PBEsol run on VNi3 [Pmmn] finished: conventional cell volume = 86.13 Å³, number of atoms in the cell = 8
PET-MAD-S 1.6 (machine-learned potential) run on AuGe4La2Pt [P-1] finished: conventional cell volume (16 atoms) = 347.5 Å³
r2SCAN+rVV10 run on BaBrF5Pb2 [P4/mmm] finished: conventional cell volume (Z = 1) = 166.9 Å³, volume per atom = 18.54 Å³
vdW-DF-cx run on VSi4C5 [P3m1] finished: conventional cell volume (Z = 1) = 106.3 Å³
HSE06+D3 run on SrMgBiI [R-3m] finished: conventional cell volume (hexagonal axes) = 895.1 Å³, number of formula units Z = 6
HISS run on AgBaCa3Zn [Imm2] finished: conventional cell volume (Z = 4) = 843.2 Å³, volume per atom = 35.13 Å³
HSE06 run on Ca11Ge17O48Tl2 [P1] finished: conventional cell volume (Z = 1) = 922.0 Å³, volume per atom = 11.82 Å³
PBE run on Ca2Ge [Fm-3m] finished: conventional cell volume = 375.9 Å³, number of formula units Z = 4
PBE run on B2 NiTi [Pm-3m] finished: conventional cell volume (Z = 1) = 27.27 Å³, volume per atom = 13.63 Å³
r2SCAN+rVV10 run on AgCl4Rb [I4/mcm] finished: conventional cell volume (24 atoms) = 721.2 Å³
PET-OMat-S (machine-learned potential) run on Ga3Ti4W [P4/mmm] finished: conventional cell volume = 127.5 Å³, number of formula units Z = 1
MACE-MPA-0 (machine-learned potential) run on Pd2NiSb6 [P-31m] finished: conventional cell volume (Z = 1) = 215.9 Å³, volume per atom = 23.99 Å³
SevenNet-l3i5 (machine-learned potential) run on CrPb2 [P6222] finished: conventional cell volume = 233.7 Å³, number of atoms in the cell = 9, volume per atom = 25.96 Å³
PBEsol run on GaInO3 [R-3] finished: conventional cell volume (hexagonal axes) = 335.0 Å³, number of atoms in the cell = 30
PBE run on C8FeNi4Y [F-43m] finished: conventional cell volume = 586.0 Å³, number of formula units Z = 4
r2SCAN+rVV10 run on Sr7CaP4 [R3m] finished: conventional cell volume (hexagonal axes) = 1484 Å³, number of formula units Z = 3
PBEsol run on Fe7Nb5Ta [R3m] finished: conventional cell volume (hexagonal axes) = 526.0 Å³, number of atoms in the cell = 39
r²SCAN run on Ag3SiZr [Cmcm] finished: conventional cell volume (Z = 4) = 357.6 Å³
MACE-MPA-0 (machine-learned potential) run on L10 FePt finished: conventional cell volume = 28.98 Å³, number of atoms in the cell = 2, volume per atom = 14.49 Å³
PBEsol run on Al3SiSnY2 [Cm] finished: conventional cell volume (Z = 2) = 285.9 Å³
PBEsol run on Cd4HgSe5 [P3m1] finished: conventional cell volume = 568.5 Å³, number of formula units Z = 2
r²SCAN run on FeSbSn [P4/mbm] finished: conventional cell volume (Z = 4) = 241.8 Å³
PBEsol run on ordered Ba0.5Sr0.5Hf0.5Zr0.5O3 [R-3m] finished: conventional cell volume (hexagonal axes) = 854.3 Å³, number of atoms in the cell = 60
PET-MAD-S 1.6 (machine-learned potential) run on Pb4PdPtSr2 [Amm2] finished: conventional cell volume = 433.6 Å³, number of formula units Z = 2
PET-OMat-S (machine-learned potential) run on CaSb [P63/mmc] finished: conventional cell volume (4 atoms) = 131.7 Å³
MACE-MPA-0 (machine-learned potential) run on Ba4Zr3SnO12 [P4/mmm] finished: conventional cell volume = 305.0 Å³, number of formula units Z = 1
r2SCAN+rVV10 run on C19H15NOS2 [P21] finished: conventional cell volume (76 atoms) = 771.4 Å³
PBEsol run on Ta3W2Mo [Cmmm] finished: conventional cell volume = 394.5 Å³, number of formula units Z = 4, volume per atom = 16.44 Å³
optPBE-vdW run on Ni3Sb [P63/mmc] finished: conventional cell volume = 105.8 Å³, number of atoms in the cell = 8
r²SCAN run on Ba2Cu3O5 [Cmmm] finished: conventional cell volume = 298.8 Å³, number of formula units Z = 2
PBEsol run on As2Cd2Sr [P-3m1] finished: conventional cell volume = 125.7 Å³, number of atoms in the cell = 5
PBE+D3(BJ) run on HfSnS2Se2 [P3m1] finished: conventional cell volume (6 atoms) = 141.0 Å³